Computed values

crystal; symmetry; theory; result
MgHgSb4; F222; r2SCAN+rVV10; "unit-cell volume 751.0 Å³; number of atoms in the cell 24"
Be2Zn4Se2TeS3; Cm; PET-OMat-S (machine-learned potential); "unit-cell volume 496.9 Å³; number of formula units Z 2; volume per atom 20.70 Å³"
Nb2ZrC3; P-3m1; PET-MAD-S 1.6 (machine-learned potential); "cell volume V (Z = 1) 70.80 Å³; volume per atom 11.80 Å³"
Mo2InC; P-6m2; HSE06 hybrid DFT; unit cell volume (4 atoms) 56.61 Å³
Ti2Co2CuAl5; P4/mbm; r2SCAN meta-GGA; "volume of the conventional unit cell (20 atoms) 281.4 Å³; volume per atom 14.07 Å³"
Ga2Al3As5; Cm; PET-OMat-S (machine-learned potential); volume of the unit cell (20 atoms) 473.0 Å³
In2Ga3P4As; R3m; DFT (PBEsol); "cell volume V (hexagonal axes) 680.4 Å³; number of formula units Z 3"
spinel Ni2GeO4; -; r2SCANh; "cell volume V 552.2 Å³; number of atoms in the cell 56"
LiZnP; F-43m; MACE-MPA-0 (machine-learned potential); cell volume (12 atoms) 190.6 Å³
CeCdI6; P-31m; r2SCAN+rVV10; "unit-cell volume 331.0 Å³; number of formula units Z 1; volume per atom 41.38 Å³"
LiAlO2; P63mc; r2SCAN meta-GGA; "volume of the unit cell 128.8 Å³; number of atoms in the cell 16"
ThRh5As2; Immm; r2SCAN meta-GGA; "unit cell volume 264.6 Å³; number of atoms in the cell 16"